Simulation summary

Task: estimate the r2SCAN result for SrPd4SnP2 (P4/mmm).
Answer: elastic constant (C11) 173 GPa, elastic constant (C12) 76.9 GPa, elastic constant (C13) 98.3 GPa, elastic constant (C33) 166 GPa, elastic constant (C44) 52.1 GPa and elastic constant (C66) 13.3 GPa

Q: What does r2SCAN give for SrZrO3 (Pnma)?
A: The elastic constant (C11) is 273 GPa, the elastic constant (C12) is 90.3 GPa, the elastic constant (C13) is 113 GPa, the elastic constant (C22) is 287 GPa, the elastic constant (C23) is 101 GPa and the elastic constant (C33) is 270 GPa.

Q: What does r2SCAN give for Hf7SiO16 (P1)?
A: The elastic constant (C24) is -22.4 GPa, the elastic constant (C25) is -0.6 GPa, the elastic constant (C26) is -14.6 GPa, the elastic constant (C34) is -10.8 GPa, the elastic constant (C35) is -5.6 GPa and the elastic constant (C36) is -34.2 GPa.

Q: What does r2SCAN give for Na5GaGe2 (P21/m)?
A: The elastic constant (C11) is 37.5 GPa, the elastic constant (C12) is 6.5 GPa, the elastic constant (C13) is 18.4 GPa, the elastic constant (C22) is 50.0 GPa, the elastic constant (C23) is 3.6 GPa and the elastic constant (C33) is 53.3 GPa.